First-principles data

With Quantum ESPRESSO (B86bPBE-XDM), we obtain for SiH2I(CH3) a crystal lattice energy of 50.1 kJ/mol and a molar vol. of 70.6 cm³/mol.